CaSc2O4 in No. 62 by r²SCAN -> fixed-lattice dE_CBM/dT at 300 K -0.13 meV/K, conduction band edge shift due to zero-point motion in a fixed cell -205 meV, CB edge energy shift ΔEc at 300 K excluding lattice expansion -219 meV
luzonite-type In0.25Ga0.75As by r²SCAN -> temperature derivative of the valence band maximum energy at 300 K without thermal expansion 0.13 meV/K, fixed-lattice zero-point renormalisation of the valence band edge 19 meV, phonon-induced shift of the valence band top at T = 300 K in a fixed cell 47 meV